First-principles data

Crystal; Space group; Method; Result; experiment
perovskite calcium titanium trioxide; Pnma; r2SCAN with independent particles and HSE06's gap; "Abbe number 19.4; spread of the onset of absorption between polarisations 0.02 eV; electronic permittivity by independent particles 4.96; limiting solar efficiency of a film 500 nm thick 0.0 %; absorption coefficient at 589 nm 0.00 per μm"; electronic permittivity = 6 (300 K)
Sr2ScGaO5; Ima2; r2SCAN with independent particles and HSE06's gap; Abbe number 40.1; -